First-principles data

Compound, Symmetry, Method, Result
LaMgAgSn2 intermetallic, No. 119, r²SCAN, average Bader volume of La 25.9 Å3; average Bader volume of Mg 7.1 Å3; average Bader volume of Ag 25.6 Å3; average Bader volume of Sn 34.6 Å3
Ti3Cr2Ga6 intermetallic, No. 59, r²SCAN, average Bader volume of Ti 11.3 Å3; average Bader volume of Cr 13.1 Å3; average Bader volume of Ga 18.2 Å3
K3Tm2BiSe6 (potassium thulium bismuth selenide), No. 12, r2SCAN+rVV10, average Bader volume of K 21.2 Å3; average Bader volume of Tm 15.4 Å3; average Bader volume of Bi 23.4 Å3; average Bader volume of Se 37.2 Å3
TiP2, P4/nmm, r²SCAN, average Bader volume of Ti 9.1 Å3; average Bader volume of P 16.9 Å3
Ba2Cu2O5, Pna21, r²SCAN, average Bader volume of Ba 25.8 Å3; average Bader volume of Cu 11.8 Å3; average Bader volume of O 15.4 Å3
Fr2PtH6 (francium platinum hydride), No. 225, r²SCAN, average Bader volume of Fr 44.8 Å3; average Bader volume of Pt 21.1 Å3; average Bader volume of H 10.7 Å3
Y4AgZnAl2 intermetallic, No. 166, r²SCAN, average Bader volume of Y 17.6 Å3; average Bader volume of Ag 28.9 Å3; average Bader volume of Zn 26.3 Å3; average Bader volume of Al 31.7 Å3
Pd2AgSb2 (palladium silver antimonide), No. 12, r²SCAN, average Bader volume of Pd 18.7 Å3; average Bader volume of Ag 18.4 Å3; average Bader volume of Sb 23.1 Å3
MoO2Cl2·H2O, Pmn21, r2SCAN+rVV10, average Bader volume of Mo 9.8 Å3; average Bader volume of O 15.6 Å3; average Bader volume of H 2.2 Å3; average Bader volume of Cl 29.5 Å3
trichlorobiphenyl, No. 9, r2SCAN+rVV10, average Bader volume of C 10.2 Å3; average Bader volume of H 6.3 Å3; average Bader volume of Cl 29.4 Å3
La2Mg intermetallic, No. 139, r²SCAN, average Bader volume of La 35.5 Å3; average Bader volume of Mg 30.6 Å3
MgLaBaSbO6, No. 216, r²SCAN, average Bader volume of Ba 20.3 Å3; average Bader volume of La 19.1 Å3; average Bader volume of Mg 4.4 Å3; average Bader volume of Sb 8.3 Å3; average Bader volume of O 13.0 Å3
Ti12IrIn3 intermetallic, No. 123, r²SCAN, average Bader volume of Ti 14.5 Å3; average Bader volume of Ir 28.0 Å3; average Bader volume of In 28.2 Å3
LaCoNiP2, I-4m2, r²SCAN, average Bader volume of La 20.8 Å3; average Bader volume of Co 11.4 Å3; average Bader volume of Ni 11.6 Å3; average Bader volume of P 18.4 Å3
CsBa2PaS5 (cesium barium protactinium sulfide), No. 71, r2SCAN+rVV10, average Bader volume of Cs 40.8 Å3; average Bader volume of Ba 28.6 Å3; average Bader volume of Pa 18.2 Å3; average Bader volume of S 35.2 Å3
ScZr2Ru3 intermetallic, No. 123, r²SCAN, average Bader volume of Sc 10.2 Å3; average Bader volume of Zr 12.9 Å3; average Bader volume of Ru 22.0 Å3